Calculated properties

Crystal	Symmetry	Functional	Remark	Result
monolayer MoSe2 on V(100)	-	r²SCAN+rVV10 with HSE06 band edges	the sheet didn't stay whole; this method failed a lab check: a barrier's change between two contacts, against spectra	φBn 0.924 eV; φBp 0.881 eV
PtAu₅	Cmmm	r²SCAN	metallic, and in good metals electrons carry most of the heat	K/G 6.63; longitudinal speed of sound 3.27 km s⁻¹; transverse elastic wave velocity vt 1.16 km s⁻¹; average sound speed v_avg 1.32 km s⁻¹; Debye temperature θD 152 K; minimum lattice thermal conductivity 0.47 W m⁻¹ K⁻¹